Computed values

Interstitial Cu in monoclinic ZrO2 in P21/c (in the growth that favours it most) was studied in r2SCAN with HSE06 band edges (remark: further charges may be stable), where its defect formation energy at mid-gap equals 2.13 eV. Within DFT-PBEsol, YScNi2Al4 in Amm2 is found to have a bulk modulus B of 105 GPa. K3Pt2S4 in Cmcm was studied in r2SCAN+rVV10, where its magnitude of the Pt spin magnetic moment with spin-orbit coupling equals 0.18 μB and its net spin moment μS from a spin-orbit calculation equals 0.93 μB per formula unit. Within r2SCAN+U+rVV10 shifted to the HSE06 gap, Cr3SBr7 in P3m1 is found to have a theoretical absorption edge offset above Eg of 0.24 eV, a photon energy at which the direct absorption coefficient reaches 10 μm⁻¹ of 2.88 eV, a coefficient of direct absorption for 589 nm light of 0.00 per μm and a limiting efficiency of a 0.5-micrometre-thick solar cell based on the direct absorption spectrum of 6.9 %. AgInC4N4 in P-43m was studied in vdW-DF3-opt2 (remark: doubtful), where its hole conductivity effective mass (directional harmonic mean) equals 7.780 m_e. The (100) surface of BaFe2Se3 in Pm (ending in Se over Ba, Se and 2 Fe, from the bulk band edges) was studied in r2SCAN+rVV10, where its surface electron affinity (EA) equals 3.93 eV. AlSiAs in P3m1 was studied in DFT-r2SCAN, where its ρ_calc equals 3.26 g cm⁻³, its energy above the convex hull of competing phases equals 72 meV/atom and its cohesive energy Ec equals 4.06 eV per atom. Within DFT-r2SCAN, Ni9Al2Te in P4/mmm is found to have an elastic stiffness C11 of 289 GPa, an elastic stiffness C12 of 139 GPa, an elastic stiffness C13 of 147 GPa, an elastic stiffness C33 of 259 GPa, an elastic stiffness C44 of 104 GPa and an elastic stiffness C66 of 108 GPa. NiScON(110) in P4/mmm (NiScON-terminated, with NiScON beneath) was studied in DFT-r2SCAN, where its outward shift δz of outer Ni atoms with respect to mid-slab equals -0.14 angstrom, its outward shift δz of outer O atoms with respect to mid-slab equals -0.09 angstrom, its outward shift δz of outer N atoms with respect to mid-slab equals -0.03 angstrom and its outward shift δz of outer Sc atoms with respect to mid-slab equals -0.04 angstrom. Within rev-vdW-DF2, Bi2In2S5O in P1 (remark: doubtful: it includes the strain energy of another functional's geometry) is found to have a formation energy from the elements of -0.66 eV per atom. CaAg2Zn3 in P6/mmm was studied in DFT-PBEsol, where its G equals 34 GPa and its Young's modulus equals 90 GPa. Interstitial oxygen in TmMoO4F in C2/m was studied in r2SCAN with HSE06 band edges (remark: further charges may be stable), where its N_unpaired (q = +2) equals 0.00, its N_unpaired (q = +1) equals 1, its N_unpaired (q = 0) equals 0.00 and its N_unpaired (q = -2) equals 0.00.